r²SCAN run on orthorhombic InSc6S4 (Cmcm) finished: phonon energy below which half of the resistivity at 77 K lies = 16 meV
r2SCAN+rVV10 run on CsCuHgS2 (P2/c) finished: distance to the next valence band = 0.08 eV
r²SCAN run on orthorhombic calcium silicon nitride (Pna2_1) finished: elastic constant (C44) = 116 GPa, elastic constant (C55) = 43.9 GPa, elastic constant (C66) = 120 GPa
r²SCAN run on tetragonal Ni4Hf4Si7 (I4/mmm) finished: resistivity times mean free path along worst axis = 33.6 ×10⁻¹⁶ Ω m²